Computed values

We ran HSE06 with spin–orbit coupling on free carriers (electrons) in ThGeTe in No. 139 and found that its max. power factor/τ (T = 300 K) is 60 ×10¹⁰ W/(m K² s) and its max. power factor/τ (T = 600 K) is 89 ×10¹⁰ W/(m K² s). When free holes in ZrP2O6F2 in No. 164 is calculated with r²SCAN with spin–orbit coupling, the max. power factor/τ (T = 300 K) is 9.4 ×10¹⁰ W/(m K² s), the max. power factor/τ (T = 600 K) is 17 ×10¹⁰ W/(m K² s) and the max. power factor/τ (T = 900 K) is 22 ×10¹⁰ W/(m K² s). We ran HSE06 with spin–orbit coupling on free carriers (electrons) in inverse perovskite SnSr3O and found that its max. power factor/τ (Seebeck magnitude ≥ 100 μV/K, T = 300 K) is 2.9 ×10¹⁰ W/(m K² s) and its max. power factor/τ (Seebeck magnitude ≥ 100 μV/K, T = 600 K) is 9.7 ×10¹⁰ W/(m K² s). When free carriers (electrons) in ordered Ba0.5Sr0.5O in No. 166 is calculated with HSE06 with spin–orbit coupling, the max. power factor/τ (T = 300 K) is 11 ×10¹⁰ W/(m K² s), the max. power factor/τ (T = 600 K) is 30 ×10¹⁰ W/(m K² s) and the max. power factor/τ (T = 900 K) is 54 ×10¹⁰ W/(m K² s). When free holes in CsN2H5 in No. 62 is calculated with r²SCAN with spin–orbit coupling (remark: The holes are so heavy that they may hop rather than move in bands, which the calculation assumes), the max. power factor/τ (T = 300 K) is 13 ×10¹⁰ W/(m K² s), the max. power factor/τ (T = 600 K) is 15 ×10¹⁰ W/(m K² s) and the max. power factor/τ (T = 900 K) is 14 ×10¹⁰ W/(m K² s). We ran HSE06 with spin–orbit coupling on electrons in MgSc2HfS6 in R3 and found that its max. power factor/τ (T = 300 K) is 19 ×10¹⁰ W/(m K² s), its max. power factor/τ (T = 600 K) is 41 ×10¹⁰ W/(m K² s) and its max. power factor/τ (T = 900 K) is 54 ×10¹⁰ W/(m K² s). We ran HSE06 with spin–orbit coupling on free holes in delafossite InAgO2 and found that its max. power factor/τ (T = 300 K) is 46 ×10¹⁰ W/(m K² s), its max. power factor/τ (T = 600 K) is 80 ×10¹⁰ W/(m K² s) and its max. power factor/τ (T = 900 K) is 100 ×10¹⁰ W/(m K² s). We ran HSE06 with spin–orbit coupling on holes in CsAgBr2 in Cmcm and found that its max. power factor/τ (T = 300 K) is 22 ×10¹⁰ W/(m K² s), its max. power factor/τ (T = 600 K) is 42 ×10¹⁰ W/(m K² s) and its max. power factor/τ (T = 900 K) is 56 ×10¹⁰ W/(m K² s). We ran r²SCAN with spin–orbit coupling on holes in B2 ScRh in Pm-3m (remark: The undoped crystal's own electrons and holes change the coefficient by 10 μV/K or more up to 10²¹ per cm³ at 300 K, up to 10²¹ at 600 K and up to 10²¹ at 900 K, and the second set's often at heavier doping and lower temperature too. Those values, of which some even have their sign reversed, hang on the overlap, and on giving electrons and holes the same relaxation time) and found that its max. power factor/τ (T = 300 K) is 2.8e-06 ×10¹⁰ W/(m K² s). When holes in RbZnBP2O8 in P-1 is calculated with HSE06 with spin–orbit coupling (remark: The holes are so heavy that they may hop rather than move in bands, which the calculation assumes), the max. power factor/τ (T = 300 K) is 4.3 ×10¹⁰ W/(m K² s), the max. power factor/τ (T = 600 K) is 6.2 ×10¹⁰ W/(m K² s) and the max. power factor/τ (T = 900 K) is 7.0 ×10¹⁰ W/(m K² s). We ran HSE06 with spin–orbit coupling on free holes in Heusler GaVRu2 and found that its max. power factor/τ (Seebeck magnitude ≥ 100 μV/K, T = 600 K) is 18 ×10¹⁰ W/(m K² s). We ran r²SCAN with spin–orbit coupling on free carriers (electrons) in ScMg2SbO6 in No. 146 and found that its max. power factor/τ (T = 300 K) is 11 ×10¹⁰ W/(m K² s), its max. power factor/τ (T = 600 K) is 27 ×10¹⁰ W/(m K² s) and its max. power factor/τ (T = 900 K) is 37 ×10¹⁰ W/(m K² s).